Computed values

AsGaInSb in #156; PET-OMAD-S (machine-learned potential); volume of the unit cell: 113.5 Å³; number of atoms in the cell: 4
F$_3$MgO$_3$SnV in #4; r²SCAN; volume of the unit cell (Z = 2): 204.5 Å³
PbSe$_2$Sn in #26; rev-vdW-DF2; volume of the unit cell: 224.1 Å³; number of atoms in the cell: 8
BiHg$_2$I$_2$ in #14; r2SCAN+rVV10; volume of the unit cell (Z = 4): 748.6 Å³
Bi$_2$SbTe in #166; PET-MAD-S 1.6 (machine-learned potential) (remark: doubtful: it relaxed to a cell whose proportions differ from the given one's by over 8%); volume of the unit cell (hexagonal axes): 391.7 Å³; number of atoms in the cell: 12
C8HN4O2Rb in P21/c; r2SCAN+rVV10; volume of the unit cell (64 atoms): 839.7 Å³
TlBa2NbO6 in Fm-3m; HSE06; volume of the unit cell: 592.4 Å³; number of formula units Z: 4
O$_6$SbYZn$_2$ in #146; PBEsol; volume of the unit cell (hexagonal axes, 30 atoms): 355.6 Å³
magnesium metasilicate in #167; LDA; volume of the unit cell (hexagonal axes, 30 atoms): 303.1 Å³
CSbSc$_6$ in #148; MACE-MPA-0 (machine-learned potential) (remark: doubtful); volume of the unit cell (hexagonal axes): 514.5 Å³; number of atoms in the cell: 24
ScLiSn in F-43m; PBEsol; volume of the unit cell (Z = 4): 242.9 Å³
CsCu$_3$Mg$_2$P$_2$ in #166; PBEsol; volume of the unit cell (hexagonal axes, Z = 3): 510.7 Å³
Mg5S4Te in I-4m2; HSE06; volume of the unit cell (20 atoms): 492.3 Å³
LaScAl2O6 in Imm2; r²SCAN; volume of the unit cell: 205.3 Å³; number of atoms in the cell: 20
AgGaTe2 in I-42d; PBE; volume of the unit cell: 504.0 Å³; number of formula units Z: 4; volume per atom: 31.50 Å³
Tl2PbI2Cl2 in Cm; SevenNet-0 (machine-learned potential); volume of the unit cell: 594.3 Å³; number of formula units Z: 2
Cd2Ge2P3As in C2; SevenNet-l3i5+D3(BJ) (machine-learned potential); volume of the unit cell: 368.5 Å³; number of formula units Z: 2; volume per atom: 23.03 Å³
CuTlTe2 in I-42d; r²SCAN; volume of the unit cell: 503.1 Å³; number of atoms in the cell: 16
AgGa$_2$IS$_3$ in #8; PBEsol; volume of the unit cell: 337.3 Å³; number of atoms in the cell: 14; volume per atom: 24.09 Å³
potassium metasilicate in #63; HSE06; volume of the unit cell (Z = 4): 402.2 Å³
GeHf$_2$O$_8$Sn in #35; r²SCAN; volume of the unit cell (24 atoms): 278.7 Å³; volume per atom: 11.61 Å³
Co$_3$Ge$_2$Sn in #189; r²SCAN; volume of the unit cell: 175.8 Å³; number of formula units Z: 2
BaLi2 in P6/mmm; PET-OMat-S (machine-learned potential); volume of the unit cell: 112.7 Å³; number of formula units Z: 1
Y4Si2O7N2 in P21/c; r²SCAN; volume of the unit cell (60 atoms): 804.6 Å³